Crystal	Symmetry	Case	Method	n-type Seebeck coefficient S (10¹⁹ cm⁻³, 300 K, AMSET) [μV/K]	Maximum n-type power factor at 300 K (AMSET) [μW/(cm K²)]	Maximum n-type power factor along the best axis at 300 K (AMSET) [μW/(cm K²)]	Best-to-worst-axis S²σ ratio at 300 K from AMSET, at the electron concentration that maximizes the best-axis S²σ	Maximum figure of merit zT under electron doping at 300 K using an assumed lattice thermal conductivity
gallium antimonate	No. 109	temperature: 300, bands: hse06, carriers: electrons, doping: 19	AMSET (r2SCAN's bands fitted to HSE06's, with spin-orbit coupling)	-116	3.8	4.3	1.3	0.10